DFT results

Within DFT (LDA), NiIn4Ag [P4/mmm] (+1.5% biaxial strain in the (001) plane) is found to have a DOS near E_F (about ±0.2 eV) of 0.417 states/eV per atom.

Within r²SCAN+rVV10, Ba2MgPuS5 [Cmc21] is found to have an E_above_hull of 18 meV per atom, a cohesive energy E_c of 4.90 eV per atom, a ρ_calc of 4.93 g/cm³ and an energy of formation including the spin-orbit interaction of -2.094 eV per atom.

Within DFT (r2SCAN), PrMg2Ni9 [R-3m] is found to have a praseodymium 5d occupation number per atom of 2.7, an occupied Pr 5d band center relative to the Fermi level of -2.95 eV, a nickel 3d occupation number per atom of 8.9 and an occupied Ni 3d band center relative to the Fermi level of -1.90 eV.

Ta6Cr2MoCo3 [Immm] was studied in DFT (r2SCAN), where its ΔH_f equals -0.09 eV per atom.

I-copper tungsten selenide (at 300 K) was studied in r²SCAN+rVV10, where its frequency ω at which the normalized cumulative κ_L reaches 50% equals 41 1/cm and its frequency ω at which the normalized cumulative κ_L reaches 90% equals 83 1/cm.

Ba2InAl [Amm2] was studied in DFT (r2SCAN), where its electronic DOS at the Fermi energy equals 0.89 per eV per atom.

Within DFT (r2SCAN), Y6PtAu5 [Immm] is found to have an abs. cross section per particle volume (small sphere in water, 400–700 nm) of 31 μm²/μm³ and an abs. cross section per particle volume (small sphere in water, 700–1350 nm) of 5.5 μm²/μm³.

Within DFT (r2SCAN), Ca2PdPtGe4 [Amm2] is found to have a stiffness matrix element C44 of 28.4 GPa, a stiffness matrix element C55 of 15.9 GPa and a stiffness matrix element C66 of 59.7 GPa.

α-tin(II) selenide [Pnma] (carriers: holes, per-atom: 0.02) was studied in DFT (r2SCAN), where its SC transition temperature (r2SCAN, hole-doped, 0.02 h⁺/atom) equals 0.0 K, its superconducting T_c from an anisotropic r2SCAN calculation at a hole concentration of 0.02 per atom equals 0.0 K, its r2SCAN electron-phonon coupling constant λ at a doping of 0.02 holes per atom equals 0.16 and its logarithmic average phonon frequency ω_log at 0.02 holes per atom in r2SCAN equals 8.1 meV.

Ag4PoSe [Amm2] was studied in DFT (r2SCAN), where its theoretical E_g equals 0.00 eV.

Pd9ZnSb2 [P4/mmm] was studied in HSE06, intrinsic part, bands filled at 300 K, where its spin Hall conductivity (HSE06) equals 254 ħ/e S/cm and its unconventional spin Hall conductivity (HSE06, spin polarisation along the spin flow) equals 49 ħ/e S/cm.

Ga4As2BiP [I-4] was studied in DFT (r2SCAN), where its volume per atom equals 24.1 Å³/atom.

Within r²SCAN+rVV10, BaHfSeS2 [P4/mmm] is found to have a linear pressure coefficient of E_g of -20.8 meV/GPa, a theoretical change in band gap per unit volumetric strain of 1.63 eV, a theoretical rate of change of the minimum vertical gap with the natural logarithm of volume of 2.68 eV and a hydrostatic bulk modulus of 78.4 GPa.

a-La-Ge-Te-O (cation ratio La:Ge:Te = 36:9:55) was studied in r²SCAN+rVV10 (remark: a learned potential made the glass; this method failed its lab check; its conductivities tend to be low), where its κ_AF at 600 K equals 0.539 W/(m K).

In2Al3P5 [Imm2] was studied in DFT (r2SCAN), where its reciprocal of the direction-averaged inverse hole effective mass equals 0.330 m_e.

Within PET-OMAD-S (machine-learned potential), Sn3Si7 [I-4m2] is found to have a softest optical mode frequency at q = 0 (negative if unstable) of 35.97 1/cm.